| Formula | Symmetry | Case | Functional | Result |
|---|---|---|---|---|
| HgZn2Be7Te10 | P-4m2 | - | r²SCAN+rVV10 | calculated Eg 1.6 eV |
| tetragonal GdZnSbO | P4/nmm | - | r2SCAN | mh* (ab plane) 0.24 m₀; effective mass of holes in the c direction 1.7 m₀ |
| rhombohedral Y2Ga2Se | R-3m | - | SevenNet-0 (machine-learned potential) | atomic volume 23 Å³/atom |
| tetragonal Co3Al2 | I4/mmm | double counting: fixed, bands: pbesol, kelvin: 600 | PBEsol+DMFT at 600 K with a fixed double counting, paramagnetic | DMFT bandgap Eg in the PM phase 0.0 eV; ratio of the DMFT effective mass to the band mass 2.23; γ per formula unit (DMFT) 45.2 mJ/(mol K²); max. long-lived local moment mz (DMFT, PM phase) 0.65 Bohr magnetons; maximum root-mean-square z component of the instantaneous local moment in DMFT 1.50 Bohr magnetons |